crystal	space group	theory	barrier height for polarisation switching, upper bound [meV atom⁻¹]	potential-well depth of the polar phase (upper limit) [meV atom⁻¹]	ideal polarisation reversal field (upper limit) [MV/cm]	E_nonpolar − E_polar [meV atom⁻¹]
CuNiF4	Pc	r²SCAN+U	310	-17.5	251	-17.5